DFT results

Task: estimate the PBEsol result for AuTa2 (space group #129) (remark: without LO-TO splitting).
Answer: highest Γ-point phonon frequency 184 cm-1